[r2SCAN] Ta₄Cr (I4/m, No. 87): C16 = 11.3 GPa
[r²SCAN+rVV10] SnN₂F₄ (P-1, No. 2): C45 = 1.1 GPa, C46 = 0.1 GPa, C56 = -1.2 GPa